Na2UF8 (I4/mmm): calculated and measured properties

Lattice constant a. Calculations give 5.607 Å with HSE06 hybrid DFT. Experiment gives 5.27 Å (single crystal, X-ray diffraction).

Lattice constant c. Calculations give 10.49 Å with HSE06 hybrid DFT. In the lab it is 11.2 Å (single crystal, X-ray diffraction).